AgBaF4 [I4/mcm, #140] by r²SCAN and HSE06 => ωLO,max 483 cm⁻¹
BaCaO9P2V [P21/c, #14] by r²SCAN+U and HSE06 => ωLO,max 1195 cm⁻¹
BeSb2 [C2/c] by r²SCAN and r²SCAN+rVV10 => ωLO,max 534 cm⁻¹
BaLa2Cr2O7 [I4/mmm] by r²SCAN+U and HSE06 => ωLO,max 693 cm⁻¹
FeAl3 [P42/mnm] by r2SCAN meta-GGA => ωLO,max 472 cm⁻¹
ordered In0.5Al0.5Sb [R3m, #160] by r²SCAN and r²SCAN+rVV10 => ωLO,max 323 cm⁻¹
MgMnSe2 [P-4m2] by r²SCAN+rVV10 and HSE06 => ωLO,max 340 cm⁻¹
F6PtSr [P-31c, #163] by r2SCAN meta-GGA => ωLO,max 635 cm⁻¹